- tetragonal Pt₄Fe (#87): r2SCAN in-plane strain ε at the optimal symmetry-retaining epitaxial match with diamond(001) 18.2 %, minimal coincident interface area with diamond(001) within 2% mismatch 152 Å², misfit strain for the best simple symmetry-preserving match to diamond(001) 18.2 %, film strain on (001) diamond in the best-matching simple epitaxial relationship 15.7 %